Compound  Symmetry  Method  Magnetocrystalline anisotropy constant [MJ/m³]  Magnetocrystalline anisotropy (MCA) [meV per magnetic atom]
VFePt  Cmcm, no. 63  r²SCAN + SOC  7.81  1.0